KH₃As₄O₁₂ (space group P1, #1) by r²SCAN -> energy above hull (E_hull) 0.0 meV per atom, E_coh per atom 3.99 eV per atom, volumetric mass density 3.67 g cm⁻³
YRh₄Ga₆ (space group P6̄m2, #187), point defect Fe_{Rh} (10-fold site), substituted fraction x = 1/12 by HSE (remark: doubtful: a missing or small moment may come from starting with too little spin, or none) -> N(E) within ~0.4 eV of EF 0.308 states/eV per atom
Al (space group P-62m) by r²SCAN -> elastic tensor component C11 124 GPa, elastic tensor component C12 78.3 GPa, elastic tensor component C13 56.3 GPa, elastic tensor component C33 148 GPa, elastic tensor component C44 10.5 GPa
Ag₀.₁₃₃Pb₀.₈₆₇Te (space group Fm3̄m, #225), random alloy by r2SCAN+rVV10 -> ΔH_mix 36.4 meV per atom, symmetric Margules parameter W 0.631 eV per shared site, net magnetic spin moment μ_spin 0.00 μB per atom, volumetric mass density 8.14 g cm⁻³, relative volume of mixing ΔV_mix/V_Vegard 0.2 %